Formula	Space group	System	Functional	Result
Zn₂CoF₆	P4₂/mnm	-	PET-OMat, harmonic, on a structure that the potential relaxed and DFT didn't	ratio of the lowest phonon gap's upper edge to its lower (1 if there is no gap) by a learned potential 1; zero-point energy by a learned potential 45.5 meV per atom; vibrational entropy at 298 K by a learned potential 230.4 J/(mol K)
BaV₂O₂F₈	P6	-	a learned potential, harmonic, on a structure that the potential relaxed and DFT didn't	ratio of the lowest phonon gap's upper edge to its lower (1 if there is no gap) by a learned potential 1.38; zero-point energy by a learned potential 58.3 meV per atom; vibrational entropy at 298 K by a learned potential 364 J/(mol K)
In2WN2	P63/mmc	-	PET-MAD, harmonic, on a structure that the potential relaxed and DFT didn't	ratio of the lowest phonon gap's upper edge to its lower (1 if there is no gap) by a learned potential 1.71; zero-point energy by a learned potential 54.9 meV per atom; vibrational entropy at 298 K by a learned potential 132.0 J/(mol K)
LiBaAl3N4	P42/m	-	a learned potential, harmonic, on a structure that the potential relaxed and DFT didn't	ratio of the lowest phonon gap's upper edge to its lower (1 if there is no gap) by a learned potential 1; zero-point energy by a learned potential 81.0 meV per atom; vibrational entropy at 298 K by a learned potential 133.2 J/(mol K)
PdSnGe	P3m1	-	PET-MAD, harmonic, on a structure that the potential relaxed and DFT didn't	ratio of the lowest phonon gap's upper edge to its lower (1 if there is no gap) by a learned potential 1; zero-point energy by a learned potential 26.6 meV per atom; vibrational entropy at 298 K by a learned potential 112.8 J/(mol K)
CrTiSbO6	P2/c	-	a learned potential, harmonic, on a structure that the potential relaxed and DFT didn't	ratio of the lowest phonon gap's upper edge to its lower (1 if there is no gap) by a learned potential 1; zero-point energy by a learned potential 79.3 meV per atom; vibrational entropy at 298 K by a learned potential 128.7 J/(mol K)
Li₃SrN₃	P1	-	a learned potential, harmonic, on a structure that the potential relaxed and DFT didn't	ratio of the lowest phonon gap's upper edge to its lower (1 if there is no gap) by a learned potential 2.15; zero-point energy by a learned potential 67.3 meV per atom; vibrational entropy at 298 K by a learned potential 147.0 J/(mol K)
LaScHfO₅	Pnma	-	PET-MAD, harmonic, on a structure that the potential relaxed and DFT didn't	ratio of the lowest phonon gap's upper edge to its lower (1 if there is no gap) by a learned potential 1; zero-point energy by a learned potential 61.4 meV per atom; vibrational entropy at 298 K by a learned potential 167.2 J/(mol K)
Mg₂GaPN₄	Pc	-	a learned potential, harmonic, on a structure that the potential relaxed and DFT didn't	ratio of the lowest phonon gap's upper edge to its lower (1 if there is no gap) by a learned potential 1.02; zero-point energy by a learned potential 92.9 meV per atom; vibrational entropy at 298 K by a learned potential 100.8 J/(mol K)
NiGeWO₆	Pbcn	-	PET-OMat, harmonic, on a structure that the potential relaxed and DFT didn't	ratio of the lowest phonon gap's upper edge to its lower (1 if there is no gap) by a learned potential 1; zero-point energy by a learned potential 72.5 meV per atom; vibrational entropy at 298 K by a learned potential 153.9 J/(mol K)
TlPd₂TiO₅	Pmmm	-	PET-MAD, harmonic, on a structure that the potential relaxed and DFT didn't	ratio of the lowest phonon gap's upper edge to its lower (1 if there is no gap) by a learned potential 1.05; zero-point energy by a learned potential 59.6 meV per atom; vibrational entropy at 298 K by a learned potential 209.7 J/(mol K)
YBiO	P4/nmm	-	PET-MAD, harmonic, on a structure that the potential relaxed and DFT didn't	ratio of the lowest phonon gap's upper edge to its lower (1 if there is no gap) by a learned potential 1.08; zero-point energy by a learned potential 37.4 meV per atom; vibrational entropy at 298 K by a learned potential 101.7 J/(mol K)
SmAgUO₅	P2₁/c	-	PET-OMat, harmonic, on a structure that the potential relaxed and DFT didn't	ratio of the lowest phonon gap's upper edge to its lower (1 if there is no gap) by a learned potential 1.05; zero-point energy by a learned potential 50.5 meV per atom; vibrational entropy at 298 K by a learned potential 216.8 J/(mol K)
V₃Ni	Pm3̄n	-	a learned potential, harmonic, on a structure that the potential relaxed and DFT didn't	ratio of the lowest phonon gap's upper edge to its lower (1 if there is no gap) by a learned potential 1; zero-point energy by a learned potential 39.0 meV per atom; vibrational entropy at 298 K by a learned potential 107.2 J/(mol K)
PbMg15Ta8N24	P1	-	a learned potential, harmonic, on a structure that the potential relaxed and DFT didn't	ratio of the lowest phonon gap's upper edge to its lower (1 if there is no gap) by a learned potential 1.03; zero-point energy by a learned potential 74.0 meV per atom; vibrational entropy at 298 K by a learned potential 850 J/(mol K)
RuNbO₅	P2₁/c	-	PET-OMat, harmonic, on a structure that the potential relaxed and DFT didn't	ratio of the lowest phonon gap's upper edge to its lower (1 if there is no gap) by a learned potential 1; zero-point energy by a learned potential 68.1 meV per atom; vibrational entropy at 298 K by a learned potential 126.7 J/(mol K)
Hf₂(CN₂)N₂	P3̄m1	-	a learned potential, harmonic, on a structure that the potential relaxed and DFT didn't	ratio of the lowest phonon gap's upper edge to its lower (1 if there is no gap) by a learned potential 1.3; zero-point energy by a learned potential 92.5 meV per atom; vibrational entropy at 298 K by a learned potential 128.1 J/(mol K)
hexagonal Ti₆Sn₅	-	-	a learned potential, harmonic, on a structure that the potential relaxed and DFT didn't	ratio of the lowest phonon gap's upper edge to its lower (1 if there is no gap) by a learned potential 1; zero-point energy by a learned potential 31.5 meV per atom; vibrational entropy at 298 K by a learned potential 366 J/(mol K)
La₃Rh₂Pt	P6₃/mmc	at: M	PET-MAD, harmonic, on a structure that the potential relaxed and DFT didn't	ratio of the lowest phonon gap's upper edge to its lower (1 if there is no gap) by a learned potential 1; zero-point energy by a learned potential 18.3 meV per atom; vibrational entropy at 298 K by a learned potential 270.6 J/(mol K); lowest phonon at M (negative if imaginary) by a learned potential 54 cm⁻¹
Sc₄AgAlSi₄	P4/m	-	a learned potential, harmonic, on a structure that the potential relaxed and DFT didn't	ratio of the lowest phonon gap's upper edge to its lower (1 if there is no gap) by a learned potential 1.17; zero-point energy by a learned potential 44.5 meV per atom; vibrational entropy at 298 K by a learned potential 252 J/(mol K)
Mg₃Ga₈Se₉S₆	P1	element: Mg	a learned potential, harmonic, on a structure that the potential relaxed and DFT didn't	ratio of the lowest phonon gap's upper edge to its lower (1 if there is no gap) by a learned potential 1.05; zero-point energy by a learned potential 37.0 meV per atom; vibrational entropy at 298 K by a learned potential 824 J/(mol K); mean frequency of Mg's vibrations by a learned potential 274 cm⁻¹; root-mean-square displacement of Mg along one axis at 298 K by a learned potential 0.122 Å
CaAg₂	Imma	-	a learned potential, harmonic, on a structure that the potential relaxed and DFT didn't	ratio of the lowest phonon gap's upper edge to its lower (1 if there is no gap) by a learned potential 1; zero-point energy by a learned potential 21.1 meV per atom; vibrational entropy at 298 K by a learned potential 129.3 J/(mol K)
LaTaO₄	C2/c	-	a learned potential, harmonic, on a structure that the potential relaxed and DFT didn't	ratio of the lowest phonon gap's upper edge to its lower (1 if there is no gap) by a learned potential 1.03; zero-point energy by a learned potential 65.3 meV per atom; vibrational entropy at 298 K by a learned potential 123.6 J/(mol K)
Cu5GaO4	P-3m1	-	PET-MAD, harmonic, on a structure that the potential relaxed and DFT didn't	ratio of the lowest phonon gap's upper edge to its lower (1 if there is no gap) by a learned potential 1.04; zero-point energy by a learned potential 55.6 meV per atom; vibrational entropy at 298 K by a learned potential 270 J/(mol K)